DFT results

NaB3O5 (P21/c) / revTPSS / unit cell volume: 1237 Å³ / number of formula units Z: 12 / volume per atom: 11.45 Å³
Ge1 O4 U1 (I4<sub>1</sub>/amd, No. 141) / MACE-MPA-0 (machine-learned potential) / unit cell volume (Z = 4): 331.7 Å³ / volume per atom: 13.82 Å³
Al3 Ga1 La2 (Pmm2, No. 25) / HSE06 hybrid DFT / unit cell volume: 150.4 Å³ / number of formula units Z: 1
Cs1 Hg1 Nd1 Te3 (Cmcm, No. 63) / r²SCAN+rVV10 / unit cell volume: 910.3 Å³ / number of atoms in the cell: 24
MnP-type iridium monosilicide / TM / unit cell volume (8 atoms): 111.1 Å³ / volume per atom: 13.88 Å³
Sr2IrCd2 (C2/m) / GGA-PBEsol / cell volume (20 atoms): 548.3 Å³
Ba1 O8 Pb1 Sr1 V2 (R3m, No. 160) / HSE06 hybrid DFT / cell volume (hexagonal axes): 591.9 Å³ / number of atoms in the cell: 39
Sc4Nb4Sn3Ge (I4mm) / r2SCAN meta-GGA / volume of the conventional unit cell (24 atoms): 503.3 Å³
PbGd15O24 (P1) / r2SCAN meta-GGA / unit cell volume: 1265 Å³ / number of atoms in the cell: 80 / volume per atom: 15.81 Å³
Cu2 Hg1 S2 Si1 Te2 (C2, No. 5) / r2SCAN meta-GGA / unit cell volume (Z = 2): 372.6 Å³
WCu5 (C2/m) / r2SCAN meta-GGA / conventional cell volume: 147.9 Å³ / number of formula units Z: 2 / volume per atom: 12.32 Å³
Br2 Ca1 H4 S2 (C2/m, No. 12) / AM05 / unit cell volume: 419.5 Å³ / number of atoms in the cell: 18
TcClF3 (P-4n2) / r2SCAN meta-GGA / conventional cell volume (Z = 8): 769.6 Å³ / volume per atom: 19.24 Å³
As1 La5 Te4 (I4/mmm, No. 139) / r2SCAN meta-GGA / cell volume (Z = 2): 667.0 Å³
tetragonal thallium monosulfide (I4/mcm, No. 140) / optB86b-vdW / volume of the conventional unit cell (Z = 8): 416.8 Å³
Ba32 Ga12 O1 (P1, No. 1) / r2SCAN meta-GGA / cell volume V (45 atoms): 1931 Å³
KRb3SeTe (R3m) / r2SCAN meta-GGA / unit cell volume (hexagonal axes): 835.9 Å³ / number of formula units Z: 3
rock-salt AlAs (Fm-3m) / r2SCAN meta-GGA / cell volume V: 145.5 Å³ / number of formula units Z: 4
2H graphite (carbon) / optB88-vdW / cell volume V: 35.19 Å³ / number of atoms in the cell: 4
Ba1 Ca2 O8 Si2 Zn1 (P-3m1, No. 164) / GGA-PBEsol / volume of the unit cell: 173.8 Å³ / number of atoms in the cell: 14
Sr2LuRuO6 (P21/c) / r2SCAN meta-GGA / unit cell volume: 266.8 Å³ / number of atoms in the cell: 20
Pb2 S5 Se1 Zr1 (P3m1, No. 156) / DFT-LDA / conventional cell volume (9 atoms): 204.3 Å³ / volume per atom: 22.70 Å³
Co2 Si2 Zr1 (Fmmm, No. 69) / GGA-PBEsol / volume of the unit cell: 263.1 Å³ / number of atoms in the cell: 20 / volume per atom: 13.15 Å³
Al1 Ga1 Te2 (Cm, No. 8) / PET-MAD-S 1.6+D3(BJ) (machine-learned potential) / unit-cell volume: 743.1 Å³ / number of formula units Z: 6
LaNi9In2 (P4/mbm) / r2SCAN meta-GGA / unit-cell volume: 330.5 Å³ / number of formula units Z: 2
Cu2 In1 Te4 Tl1 (I-4, No. 82) / r2SCAN meta-GGA / volume of the conventional unit cell: 494.4 Å³ / number of atoms in the cell: 16
F6 K1 Na1 V1 (F-43m, No. 216) / MACE-MPA-0 (machine-learned potential) / unit-cell volume: 606.6 Å³ / number of formula units Z: 4
half-Heusler lanthanum platinum bismuthide / r2SCAN meta-GGA / cell volume (Z = 4): 334.1 Å³ / volume per atom: 27.84 Å³
K2ZrTe3 (P21/c) / r²SCAN+rVV10 / conventional cell volume (24 atoms): 857.0 Å³
AlMo(BO3)2 (R-3) / r²SCAN+U / unit cell volume (hexagonal axes, Z = 3): 269.7 Å³ / volume per atom: 8.990 Å³
NH4Na2Tl3Be2InAlF14 (P1) / r²SCAN+rVV10 / conventional cell volume (28 atoms): 351.1 Å³
Mo3 Ta1 W2 (Cmm2, No. 35) / GGA-PBEsol / cell volume: 189.5 Å³ / number of atoms in the cell: 12